Simulation summary

[PBEsol] In4HgSeTe2 in P2/m, at 4 GPa: minimum optical phonon frequency ω_min at the Γ point (imaginary modes negative) = 25.60 cm⁻¹
[rVV10] Pb2GeSSe5 in P3m1, on the lattice of Sn2GeSSe5: minimum optical phonon frequency ω_min at the Γ point (imaginary modes negative) = -28.57 cm⁻¹
[HSE06] AsCa2NSr in No. 123, with the lattice vectors of SrCa2NSb: minimum optical phonon frequency ω_min at the Γ point (imaginary modes negative) = -25.46 cm⁻¹
[r²SCAN] N2Sc3 in No. 164, under biaxial strain of +1.5% in the (0001) plane: minimum optical phonon frequency ω_min at the Γ point (imaginary modes negative) = 149.1 cm⁻¹
[PBEsol] Mg2LaAs2 in P-3m1: minimum optical phonon frequency ω_min at the Γ point (imaginary modes negative) = 118.8 cm⁻¹
[r²SCAN] Ga3Ge2O14SbSr3 in No. 150: minimum optical phonon frequency ω_min at the Γ point (imaginary modes negative) = 49.03 cm⁻¹
[r²SCAN] SrNbOsGa in F-43m: minimum optical phonon frequency ω_min at the Γ point (imaginary modes negative) = 120.2 cm⁻¹
[MACE-MPA-0 (machine-learned potential)] Ga4BAs5 in R3m, +1% uniaxial strain along [11-20]: minimum optical phonon frequency ω_min at the Γ point (imaginary modes negative) = 43.76 cm⁻¹